{"formula": "Bi1 Fr5 H2", "sg": "Cmmm", "xc": "the RPA on the volume (on r2SCAN's orbitals)", "volume by the RPA [Å³ per atom]": 43.48}